DFT results

When PtPd2Al [P4/mmm] (on the lattice of PtPd2In) is calculated with r2SCAN-L, the electronic density of states near the Fermi level (within about 0.2 eV) is 0.854 states/eV per atom and the average band velocity magnitude at EF is 3.445 10⁵ m/s. When Li5Ni [P-62m] (on the lattice of Li5Pd) is calculated with HISS+SOC, the electronic density of states near the Fermi level (within about 0.2 eV) is 0.312 states/eV per atom. We ran LDA on B2 VRu [Pm-3m, cubic] (+1.5% (110) biaxial strain) and found that its electronic density of states near the Fermi level (within about 0.2 eV) is 1.714 states/eV per atom, its average band velocity magnitude at EF is 2.869 10⁵ m/s, its strain energy is 7.622 meV/atom and its avg. in-plane stress (+ = tension) is 6.065 GPa. We ran PBEsol on Ba2CuH6 [I4/mmm, tetragonal] and found that its electronic density of states near the Fermi level (within about 0.2 eV) is 0.154 states/eV per atom. When CoPtNi3Al3(110) [P4mm, tetragonal] (d_slab = 4.0 Å) is calculated with HSE06, the electronic density of states near the Fermi level (within about 0.2 eV) is 0.333 states/eV per atom. When Sc2Pt4AlGe(010) [Amm2, orthorhombic] (d_slab = 8.8 Å) is calculated with r2SCAN+SOC, the electronic density of states near the Fermi level (within about 0.2 eV) is 0.393 states/eV per atom. We ran PBEsol on Ni5Ge [Cmmm, orthorhombic] and found that its electronic density of states near the Fermi level (within about 0.2 eV) is 1.222 states/eV per atom, its electron spin polarization in an energy window around EF is -31.10 % and its highest spin moment of any atom is 0.213 Bohr magnetons. When ZrPt8 [I4/mmm] is calculated with PBEsol, the electronic density of states near the Fermi level (within about 0.2 eV) is 0.911 states/eV per atom. We ran r2SCAN on BaAsF(010) [C2/m, monoclinic] (d_slab = 4.5 Å) (remark: doubtful) and found that its electronic density of states near the Fermi level (within about 0.2 eV) is 0.305 states/eV per atom. When C15 uranium dialuminide is calculated with r2SCAN, the electronic density of states near the Fermi level (within about 0.2 eV) is 1.422 states/eV per atom, the electron spin polarization in an energy window around EF is 58.61 % and the highest spin moment of any atom is 2.422 Bohr magnetons. When Ni2CuAl [I4/mmm, tetragonal] (+1% biaxial (001) strain at constant perpendicular cell length) is calculated with mBEEF, the electronic density of states near the Fermi level (within about 0.2 eV) is 0.306 states/eV per atom, the average band velocity magnitude at EF is 7.093 10⁵ m/s, the strain energy is 2.786 meV/atom and the avg. in-plane stress (+ = tension) is 3.706 GPa. We ran optB88-vdW on CaIr2Sn7 [I4/mmm] and found that its electronic density of states near the Fermi level (within about 0.2 eV) is 0.420 states/eV per atom.